Be3ZnO3Se in Pm by DFT (PBE) → unit-cell volume (Z = 1) 89.96 Å³
wurtzite indium antimonide by AM05 → volume of the conventional unit cell (4 atoms) 141.7 Å³
trigonal tellurium by rev-vdW-DF2 → cell volume V (3 atoms) 100.4 Å³, volume per atom 33.47 Å³
orthorhombic SrLa2O4 in Cmce, no. 64 by hybrid DFT (HSE06) → unit-cell volume (Z = 4) 529.5 Å³, volume per atom 18.91 Å³
C15H19NO2S in P-1 by r²SCAN+rVV10 → unit cell volume (Z = 2) 681.0 Å³
Sr2ZrTiO6 in P4mm by DFT (PBE) → volume of the unit cell 135.3 Å³, number of atoms in the cell 10
rhombohedral YSc3Au4 in R-3m, no. 166 by DFT (r2SCAN) → volume of the conventional unit cell (hexagonal axes, 24 atoms) 489.8 Å³
Co6Ni3Cu in Amm2 by DFT (PBEsol) → cell volume V (Z = 2) 209.8 Å³
Co3B in Pnma by DFT (r2SCAN) → conventional cell volume (Z = 4) 147.8 Å³
rhombohedral graphite (carbon) in R-3m, no. 166 by optB88-vdW → unit cell volume (hexagonal axes, 6 atoms) 52.09 Å³
hexagonal Sc2Hf4Al3 in P63/mcm, no. 193 by DFT (PBEsol) → cell volume V (Z = 2) 353.3 Å³, volume per atom 19.63 Å³
monoclinic TlAgI4 in C2, no. 5 by DFT (PBE) → unit-cell volume 2388 Å³, number of atoms in the cell 36
Ba2PBr in R-3m by r²SCAN+rVV10 → volume of the conventional unit cell (hexagonal axes) 442.0 Å³, number of atoms in the cell 12
CsAgTeS3 in P213 by r²SCAN+rVV10 → volume of the unit cell (Z = 4) 786.2 Å³, volume per atom 32.76 Å³
GeSe in Pnnm by r²SCAN+D4 → volume of the unit cell 581.0 Å³, number of atoms in the cell 24
Zr4RuPd in Cmmm by DFT (r2SCAN) → conventional cell volume (Z = 2) 234.4 Å³